{"compound": "Sr2GeO4", "space_group": "P21/m", "method": "r2SCAN meta-GGA", "electrons per atom (filled shells, Ge 4s)": 0.5, "band centre from the valence band top (filled shells, Ge 4s) [eV]": -5.97, "electrons per atom (filled shells, Ge 4p)": 1.0, "band centre from the valence band top (filled shells, Ge 4p) [eV]": -3.18, "electrons per atom (filled shells, O 2p)": 5.2, "band centre from the valence band top (filled shells, O 2p) [eV]": -1.53}
{"compound": "orthorhombic WMoO6", "space_group": "Amm2", "method": "r2SCAN meta-GGA", "energy of formation [eV per atom]": -2.18}
{"compound": "Rb2CeP2S7", "space_group": "C2", "method": "r²SCAN+rVV10", "volume [Å³ per atom]": 27.8}
{"compound": "SrLaCuSi3", "space_group": "Fmmm", "method": "r2SCAN meta-GGA", "remark": "metallic, and in good metals electrons carry most of the heat", "bulk over shear modulus": 1.32, "longitudinal sound speed [km/s]": 5.83, "transverse sound speed [km/s]": 3.58, "mean sound speed [km/s]": 3.95, "Debye temperature [K]": 420, "minimum lattice thermal conductivity [W/(m K)]": 0.92}
{"compound": "I4_1/amd Sn(110)/P-1 HfZrO4(110) [baddeleyite (110)] interface, fit 2", "method": "r²SCAN+rVV10 with HSE06 band edges", "remark": "this method failed a lab check: a barrier's change between two metals on one substrate", "electron barrier [eV]": 1.87, "hole barrier [eV]": 3.50}
{"compound": "triclinic CaSi2B2O8", "space_group": "P-1", "system": "600 K", "method": "r2SCAN meta-GGA", "frequency below which heat is carried (50%) [cm-1]": 145, "frequency below which heat is carried (90%) [cm-1]": 735}
{"compound": "orthorhombic SrCaAu4", "space_group": "Immm", "method": "r2SCAN meta-GGA", "plasma frequency [eV]": 5.06, "rms Fermi velocity [×10⁵ m/s]": 9.10, "resistivity times mean free path [×10⁻¹⁶ Ω m²]": 18.2, "lowest plasma frequency [eV]": 4.19, "highest plasma frequency [eV]": 5.67, "resistivity times mean free path along best axis [×10⁻¹⁶ Ω m²]": 14.7}
{"compound": "orthorhombic CuAu", "space_group": "Pmma", "method": "r2SCAN meta-GGA", "resistivity times mean free path along worst axis [×10⁻¹⁶ Ω m²]": 8.51}
{"compound": "SrLa", "space_group": "P-3m1", "system": "on the lattice of CaLa", "method": "WC", "density of states within about 0.2 eV of the Fermi level [states/eV per atom]": 1.345}
{"compound": "rhombohedral CaAg2Au9", "space_group": "R-3m", "method": "r2SCAN meta-GGA", "plasma frequency [eV]": 5.76, "rms Fermi velocity [×10⁵ m/s]": 9.68, "resistivity times mean free path [×10⁻¹⁶ Ω m²]": 14.9, "lowest plasma frequency [eV]": 5.30, "highest plasma frequency [eV]": 6.60, "resistivity times mean free path along best axis [×10⁻¹⁶ Ω m²]": 11.5}
{"compound": "rhombohedral Rh3InSnSe2", "space_group": "R-3m", "system": "electron carriers", "method": "HSE06 + SOC", "Seebeck coefficient at 300 K (doping 1e+18 per cm³) [μV/K]": -19, "Seebeck coefficient at 300 K (doping 1e+19 per cm³) [μV/K]": -20, "Seebeck coefficient at 300 K (doping 1e+20 per cm³) [μV/K]": -22, "Seebeck coefficient at 300 K (doping 1e+21 per cm³) [μV/K]": -30}
{"compound": "tetragonal ZrCoNiSi2", "space_group": "I-4m2", "system": "+2% uniaxial deformation along [001]", "method": "HISS", "density of states within about 0.2 eV of the Fermi level [states/eV per atom]": 0.223, "spin polarisation near the Fermi level [%]": 14.93, "largest spin moment on one atom [μB]": 1.631, "energy relative to the unstrained cell [meV/atom]": 3.571, "uniaxial stress, positive in tension [GPa]": 4.270}
{"compound": "rhombohedral La2Mg12Ag5", "space_group": "R-3m", "method": "r2SCAN meta-GGA", "nearest neighbours (Mg–Ag) [Å]": 2.83, "nearest neighbours (Ag–Ag) [Å]": 2.91, "nearest neighbours (La–Ag) [Å]": 3.54}
{"compound": "monoclinic In3SnSe6", "space_group": "P2_1/m", "method": "r²SCAN+rVV10", "states at the Fermi level per eV per atom of its element (In 5s)": 0.010, "states at the Fermi level per eV per atom of its element (In 5p)": 0.016, "states at the Fermi level per eV per atom of its element (Sn 5s)": 0.20, "states at the Fermi level per eV per atom of its element (Sn 5p)": 0.069, "states at the Fermi level per eV per atom of its element (Se 4p)": 0.13}
{"compound": "4H-SiC", "space_group": "P63mc", "system": "Cl on C's site next to interstitial O", "method": "HSE06 hybrid DFT", "metastable transition level above valence band (+3/+2) [eV]": 1.90, "metastable transition level below conduction band (+3/+2) [eV]": 1.24}
{"compound": "cubic MnPtCuGa", "space_group": "F-43m", "method": "r2SCAN meta-GGA", "site moments (Mn) [μB]": 3.85, "site moments (Pt) [μB]": 0.10, "site moments (Ga) [μB]": -0.07}